DFT (r2SCAN) gives Ag1 N1 O3 (space group R3c) an Ag-projected mean phonon frequency of 72 cm⁻¹, a N-projected mean phonon frequency of 906 cm⁻¹ and an O-projected mean phonon frequency of 461 cm⁻¹.
r²SCAN+rVV10 gives As2 Hg1 Na4 (space group R-3m) a Na-projected mean phonon frequency of 144 cm⁻¹, a Hg-projected mean phonon frequency of 69 cm⁻¹ and an As-projected mean phonon frequency of 130 cm⁻¹.
DFT (r2SCAN) predicts that Al1 Ru2 Y2 (space group Immm) has an Y-projected mean phonon frequency of 128 cm⁻¹, a Ru-projected mean phonon frequency of 115 cm⁻¹ and an Al-projected mean phonon frequency of 260 cm⁻¹.
r²SCAN+rVV10 predicts that Cu1 K2 Se4 Ta1 (space group Fddd) has a K-projected mean phonon frequency of 92 cm⁻¹, a Cu-projected mean phonon frequency of 131 cm⁻¹, a Ta-projected mean phonon frequency of 159 cm⁻¹ and a Se-projected mean phonon frequency of 140 cm⁻¹.
r²SCAN+rVV10 predicts that Bi2 Ca1 S4 (space group Pnma) has a Ca-projected mean phonon frequency of 155 cm⁻¹, a Bi-projected mean phonon frequency of 78 cm⁻¹ and a S-projected mean phonon frequency of 201 cm⁻¹.
DFT (r2SCAN) predicts that Ge1 In1 O3 (space group P-31m) has an In-projected mean phonon frequency of 174 cm⁻¹, a Ge-projected mean phonon frequency of 272 cm⁻¹ and an O-projected mean phonon frequency of 448 cm⁻¹.
DFT (r2SCAN) gives Ba3 Cu2 Ho2 O10 Pt1 (space group C2/m) a Ba-projected mean phonon frequency of 105 cm⁻¹, a Ho-projected mean phonon frequency of 141 cm⁻¹, a Cu-projected mean phonon frequency of 212 cm⁻¹, a Pt-projected mean phonon frequency of 199 cm⁻¹ and an O-projected mean phonon frequency of 393 cm⁻¹.
DFT (r2SCAN) gives ZnAs2O4 (space group P42/mbc) a Zn-projected mean phonon frequency of 176 cm⁻¹, an As-projected mean phonon frequency of 226 cm⁻¹ and an O-projected mean phonon frequency of 425 cm⁻¹.
DFT (r2SCAN) gives Ba1 Ca1 Ge1 (space group Pnma) a Ba-projected mean phonon frequency of 69 cm⁻¹, a Ca-projected mean phonon frequency of 156 cm⁻¹ and a Ge-projected mean phonon frequency of 111 cm⁻¹.
DFT (r2SCAN) gives La3 O6 Sc1 (space group Cmc2_1) a La-projected mean phonon frequency of 138 cm⁻¹, a Sc-projected mean phonon frequency of 316 cm⁻¹ and an O-projected mean phonon frequency of 352 cm⁻¹.
DFT (r2SCAN) predicts that SrCaCu2F8 (space group I-4) has a Sr-projected mean phonon frequency of 149 cm⁻¹, a Ca-projected mean phonon frequency of 223 cm⁻¹, a Cu-projected mean phonon frequency of 194 cm⁻¹ and a F-projected mean phonon frequency of 274 cm⁻¹.
DFT (r2SCAN) gives Mg1 N2 Zr1 (space group Pnma) a Mg-projected mean phonon frequency of 309 cm⁻¹, a Zr-projected mean phonon frequency of 231 cm⁻¹ and a N-projected mean phonon frequency of 500 cm⁻¹.
DFT (r2SCAN) gives Gd1 O9 Ta3 (space group C2/m) a Gd-projected mean phonon frequency of 124 cm⁻¹, a Ta-projected mean phonon frequency of 182 cm⁻¹ and an O-projected mean phonon frequency of 459 cm⁻¹.
DFT (r2SCAN) predicts that As1 Ru1 Sb1 (space group Pmn2_1) has a Ru-projected mean phonon frequency of 196 cm⁻¹, a Sb-projected mean phonon frequency of 156 cm⁻¹ and an As-projected mean phonon frequency of 199 cm⁻¹.
DFT (r2SCAN) gives Cu2 Ge1 S2 Se2 Zn1 (space group Pmn2_1) a Cu-projected mean phonon frequency of 120 cm⁻¹, a Zn-projected mean phonon frequency of 143 cm⁻¹, a Ge-projected mean phonon frequency of 199 cm⁻¹, a Se-projected mean phonon frequency of 162 cm⁻¹ and a S-projected mean phonon frequency of 273 cm⁻¹.
DFT (r2SCAN) predicts that Au2 Y1 (space group I4/mmm) has an Y-projected mean phonon frequency of 152 cm⁻¹ and an Au-projected mean phonon frequency of 73 cm⁻¹.